Calculated properties

formula & symmetry & case & theory & average nearest-neighbor distance around Pd (CN = 13) [Å] \\
\hline
Co$_{2}$NiPdSi$_{4}$ & P1 & 1 + 1 superlattice & DFT-r2SCAN & 2.611 \\